| Compound | Symmetry | Method | Remark | Result |
|---|---|---|---|---|
| LaMnFePb2 | I-4m2 | PBEsol | not the ground state; without LO-TO splitting | highest zone-center phonon frequency 194 cm-1 |
| Mg3Pd2Sn | P4/mmm | r2SCAN | - | unscreened plasma energy of free electrons 7.09 eV; least unscreened plasma energy over polarisations 6.50 eV; lowest plasmon 9.84 eV; plasmonic quality −ε1/ε2 at 633 nm 1.4; sunlight absorbed by an opaque piece 22 %; daylight through a 10 nm film 27 % |